With DFT (r2SCAN), we obtain for B₂₁W₇₉ metallic glass (remark: a learned potential made the glass) a N(E_F) of 0.51 per eV per atom and a bare electronic specific heat coefficient of 1.4 ×10⁻⁴ k_B/K per atom.
With DFT (r2SCAN), we obtain for LaAgIn (Imm2, orthorhombic) an energy above the convex hull of 0.0 meV per atom, a cohesive energy (E_coh) of 3.61 eV per atom, a N(E_F) of 0.48 per eV per atom, a bare Sommerfeld coefficient of 3.39 mJ/(mol K²) and a density of 7.57 g/cm^3.